DFT results

At the r2SCAN level, monoclinic Na3Cr3Ti2O10 (space group Cm, #8) shows a computed band gap of 2.23 eV.

At the r2SCAN level, triclinic Cs3CuCl2F3 (space group P-1, #2) shows a density of 3.81 g/cm³, an energy above competing phases of 37 meV/atom and a cohesive energy of 3.51 eV/atom.

At the PBEsol level, Heusler LiPd2Ge (space group Fm-3m, #225) (-1% uniaxial strain parallel to [001]) shows a lowest optical phonon at the zone centre (negative if imaginary) of 126.3 cm⁻¹.

According to r2SCAN, MnRhN (space group P4/mmm) has a density of 8.62 g/cm³, a cohesive energy of 4.83 eV/atom and a states at Fermi level of 0.442 per eV per atom.

According to r2SCAN, AuGa2 (space group Fm-3m) (+1.5% biaxial strain in the (001) plane) (remark: doubtful) has an energy relative to the unstrained cell of 2.359 meV/atom.

According to r2SCAN, monoclinic FeMo(SO4)3 (space group Pc, #7) has a formation energy of -1.52 eV/atom.

According to PBE, rhombohedral Ta2W2O11 (space group R-3m, #166) has a density of 6.01 g/cm³, an energy above competing phases of -5 meV/atom and a cohesive energy of 6.98 eV/atom.

According to r²SCAN+D4, triclinic P3O2Cl2F9 (space group P1, #1) has a density of 2.30 g/cm³ and an energy above competing phases of 11 meV/atom.